First-principles data

Calculations on Au4GaSn (space group Cmc21) with DFT (r2SCAN) yield a formation energy of -0.1 eV per atom. With r2SCAN+rVV10, we obtain for Cd4Zn12S15 (space group I-43m) a formation energy of -0.9 eV per atom. Calculations on LaInS2 (space group R-3m) with RPA@r2SCAN yield a formation energy of -1.6 eV per atom. Calculations on HfTa2B2 (space group P4/mbm) with DFT (r2SCAN) yield a formation energy of -0.6 eV per atom. With r2SCAN+rVV10, we obtain for Zn2RuCl8 (space group P-1) a formation energy of -1.1 eV per atom. With r2SCAN+rVV10, we obtain for CsKCdI4 (space group P21/m) a formation energy of -1.3 eV per atom. Calculations on CuAu2In (space group P4/mmm) with PET-OMat-S (machine-learned potential) yield a formation energy of -0.1 eV per atom. Calculations on Ru4Ir3RhCo2 (space group C2) with DFT (PBEsol) yield a formation energy of 0.0 eV per atom. With DFT (PBEsol), we obtain for VWTaRu (space group F-43m) a formation energy of -0.1 eV per atom. With PET-OMat-S (machine-learned potential), we obtain for NbCr2InB4 (space group Pmmm) a formation energy of -0.3 eV per atom. Calculations on MgNi5 (space group P-62m) with DFT (PBEsol) yield a formation energy of 0.0 eV per atom. Calculations on C13H15F5OZn (space group P-1) with r2SCAN+rVV10 yield a formation energy of -0.4 eV per atom. Calculations on C4H12GaNO (space group P21/c) with r2SCAN+rVV10 yield a formation energy of -0.2 eV per atom. With WC, we obtain for BaLaNi2Bi2 (space group P-3m1) (remark: doubtful: it includes the strain energy of another functional's geometry) a formation energy of -0.6 eV per atom. Calculations on La12In3Bi (space group P4/mmm) with DFT (r2SCAN) yield a formation energy of -0.4 eV per atom. With OFR2, we obtain for Ni3Zn (space group I4/mmm) a formation energy of -0.1 eV per atom. With DFT (r2SCAN), we obtain for Ca5Au2O8 (space group I4/mmm) a formation energy of -2.2 eV per atom. Calculations on CsRbH4N2 (space group Pm) with hybrid DFT (HSE06) (remark: doubtful: it includes the strain energy of another functional's geometry) yield a formation energy of -0.3 eV per atom. Calculations on FrK2Ag3Sb2 (space group R-3m) with DFT (r2SCAN) yield a formation energy of -0.4 eV per atom. Calculations on Sc3RhAl3Si2 (space group P-62m) with optB88-vdW (remark: doubtful: it includes the strain energy of another functional's geometry) yield a formation energy of -0.9 eV per atom. Calculations on corundum-type Co4Nb2O9 with HSE06+D3 (remark: D3 may have made this false) yield a formation energy of -2.1 eV per atom. Calculations on Li2SrCoO4 (space group I-42m) with r2SCAN+U yield a formation energy of -2.0 eV per atom. Calculations on K2NaLa2V3O12 (space group C2/c) with DFT (r2SCAN) yield a formation energy of -2.9 eV per atom. Calculations on half-Heusler HfRhAs (space group F-43m) with DFT (r2SCAN) yield a formation energy of -1.1 eV per atom. With DFT (PBEsol), we obtain for Fe6PtPdAg2 (space group P4mm) a formation energy of 0.1 eV per atom. With DFT (r2SCAN), we obtain for AgPtAuO2 (space group P2/m) a formation energy of -0.4 eV per atom. With SevenNet-l3i5 (machine-learned potential), we obtain for PbMgYTaO6 (space group F-43m) a formation energy of -2.5 eV per atom. With AM05, we obtain for MgRuAgSi (space group F-43m) a formation energy of -0.1 eV per atom. With vdW-DF, we obtain for Na2LiRhCl6 (space group R3) a formation energy of -1.6 eV per atom. Calculations on Ti4C3Sb (space group P63/mmc) with DFT (r2SCAN) yield a formation energy of -0.9 eV per atom. Calculations on TiRuAl (space group P-62m) with MS-PBEl yield a formation energy of -0.6 eV per atom. With DFT (r2SCAN), we obtain for Hf7SiC2N2 (space group Pmm2) a formation energy of -0.8 eV per atom.